Simulation summary

crystal, symmetry, system, method, remark, result
Ba2PuPoO6, "P-1, No. 2", -, r²SCAN+U, -, saturation magnetic polarisation J_s 0.28 T
MgCoSi2O6, Pbca, -, r²SCAN+U shifted to the HSE06 gap, -, RI at 589 nm (along a) 1.71; index of refraction for b-polarized light (589 nm) 1.71; refractive index at 589 nm for light polarized along c 1.70
(11-20)-oriented CaYRh4Sn2 surface, "P-6m2, No. 187", 8.9 Å film, HSE12, -, electronic DOS in a window of about ±0.2 eV centered on the Fermi energy 0.372 states/eV per atom
Pd14AgSe, "Amm2, No. 38", -, r²SCAN, -, mean Bader effective charge Q_B of Pd -0.01 e; mean Bader effective charge Q_B of Ag 0.19 e; mean Bader effective charge Q_B of Se -0.03 e
CsLuScF7, "Amm2, No. 38", -, SevenNet-0 (machine-learned potential), -, bulk modulus K 71 GPa
Na2CeHfSe4, "P2/m, No. 10", -, r²SCAN+rVV10, -, Ce 5d partial density of states at the Fermi level per eV per Ce atom 0.57; Ce 4f partial density of states at the Fermi level per eV per Ce atom 0.65; Hf 5d partial density of states at the Fermi level per eV per Hf atom 1.55; Se 4p partial density of states at the Fermi level per eV per Se atom 0.079
SrAg3Sn, Cm, -, r²SCAN, -, DOS at the Fermi level (SOC included) 0.36 per eV per atom
Na2MgB4N4H20, "I41/a, No. 88", n-type carriers, r²SCAN+SOC, -, peak τ-scaled power factor σS²/τ at 300 K 4.6 ×10¹⁰ W/(m K² s); peak τ-scaled power factor σS²/τ at 600 K 11 ×10¹⁰ W/(m K² s); peak τ-scaled power factor σS²/τ at 900 K 15 ×10¹⁰ W/(m K² s)
NaMnSb, "P4/nmm, No. 129", -, r²SCAN, -, ratio of bulk to shear moduli (K/G) 1.55; longitudinal sound velocity 3.66 km/s; transverse sound velocity 2.15 km/s; mean sound velocity v_m 2.39 km/s; θ_D 244 K; minimum lattice contribution to the thermal conductivity 0.52 W/m-K
I-42d AgAlTe2(110)/I-42d CuInTe2(110) junction, -, -, HSE, not checked against measurements, E_v(AgAlTe2) - E_v(CuInTe2) -0.46 eV; E_c(AgAlTe2) - E_c(CuInTe2) 0.67 eV
P21/c HfO2(11-1)/P-4m2 CdZnTe2(100) [zincblende (110)] junction, -, -, r²SCAN+rVV10 with HSE06 band edges, -, E_v(HfO2) - E_v(CdZnTe2) -2.55 eV; E_c(HfO2) - E_c(CdZnTe2) 1.58 eV
ZnAt2, "I-42d, No. 122", -, GGA-PBEsol, -, elastic-constant Debye temperature T_D 95.37 K
CsTlV2Br8, "R-3, No. 148", -, HSE, -, calculated band-gap energy 2.98 eV
TlY2PuO8, "Cmmm, No. 65", -, r²SCAN, -, effective electron mass in the a direction 25 mₑ; electron effective mass along [001] 33 mₑ; electron m* (∥ b) 42 mₑ
Al2CS, "I-42d, No. 122", n-type carriers, HSE06+SOC, -, Seebeck coefficient S at T = 300 K and doping concentration 1e+18 cm⁻³ -353 μV K⁻¹; Seebeck coefficient S at T = 300 K and doping concentration 1e+19 cm⁻³ -168 μV K⁻¹; Seebeck coefficient S at T = 300 K and doping concentration 1e+20 cm⁻³ -52 μV K⁻¹
LaZnPO, "P4/nmm, No. 129", "lithium dopant on a zinc site (Li_Zn), in the growth that favours it most", r²SCAN with HSE06 band edges, -, midgap formation energy -0.31 eV
L12 Ni3Ge, -, -4.5% biaxial strain in the (111) plane, MS-PBEl, -, mean atomic volume 10.4 Å3/atom
rutile SnO2, -, +2.4% shear strain between [001] and [110], r²SCAN, -, lowest zone-centre optic mode frequency (negative when imaginary) 119.2 1/cm
ZrPtGe, "Pnma, No. 62", -, r²SCAN, -, CIE 1976 lightness 76; colour parameter a* 3; CIELAB yellow-blue coordinate b* 1; C* (CIELAB color) 3
La2NiPt4Si3, P-4m2, -, r²SCAN, -, saturation magnetic polarisation J_s 0.023 T; spin polarization at the Fermi level -18 %
Ta3O2, Aem2, -, r²SCAN+rVV10, -, magnetic moment 0.00 μB per atom
BaMgF4, Cmc21, "(110) surface, ending in F over Mg", r²SCAN, -, vertical relaxation of surface fluorine (negative towards the centre of the slab) 0.30 angstrom
Cs2TlMo3F12, "C2/m, No. 12", -, r²SCAN+U, -, V_zz(Cs) 3.21 ×10²¹ V/m²; asymmetry parameter η of the Cs EFG tensor 0.52; magnitude of the Cs quadrupole coupling constant 0.266 MHz; Cs NQR frequency ν_NQR (highest line) 0.055 MHz; V_zz(Tl) 6.44 ×10²¹ V/m²; asymmetry parameter η of the Tl EFG tensor 0.94
Hf2NbTe2, "I4/mmm, No. 139", -, r²SCAN, -, intraband plasma frequency Ω_p 3.5 eV; rms Fermi velocity √⟨v_F²⟩ 0.52 ×10⁶ m/s; N_↑(E_F) + N_↓(E_F) 0.45 per eV per atom; electron–phonon coupling constant λ 0.38; transport e-ph coupling strength (λ_tr) 0.41; phonon energy at which the cumulative transport electron-phonon coupling reaches half its total 16 meV
Mn2IrSi, "F-43m, No. 216", -, GGA-PBEsol, -, electronic DOS in a window of about ±0.4 eV centered on the Fermi energy 0.649 states/eV per atom; spin polarisation near the Fermi level 82.35 %; largest local magnetic moment (spin contribution) 2.849 μB
KLiThS3, "Cmcm, No. 63", -, r²SCAN+rVV10, -, occupation n_3p per K atom 6.0; occupied K 3p band centre relative to the VBM -12.44 eV; occupation n_6d per Th atom 2.3; occupation n_5f per Th atom 0.7; occupied Th 5f band centre relative to the VBM -0.72 eV; occupation n_3p per S atom 4.9
Lu2S3, R-3c, -, r²SCAN+rVV10, -, ΔE_f -2.32 eV atom⁻¹
La2Ag4InAl3, "P-4m2, No. 115", -, r²SCAN, -, ΔE_f -0.38 eV atom⁻¹
Ni6SiAs, "P4/mmm, No. 123", -, HSE, without LO-TO splitting, highest phonon wavenumber at q = 0 (without LO–TO splitting) 323 1/cm
Sr3B2S6, "C2/m, No. 12", -, HSE, -, "calculated smallest direct band-gap energy E_g,dir 3.24 eV; calculated E_g^SOC 3.00 eV"
MgAl10O16, "R3m, No. 160", -, r²SCAN, -, calculated band-gap energy 5.54 eV
MgHf4S8, C2/m, "neutral S vacancy (site 1 of 3), 26-atom cell", r²SCAN, -, electronic DOS in a window of about ±0.4 eV centered on the Fermi energy 0.377 states/eV per atom